| formula | space group | method | average electron effective mass [m_0] |
|---|---|---|---|
| rhombohedral Cs2 O8 S2 Sr1 | R-3m | PBEsol | 0.46 |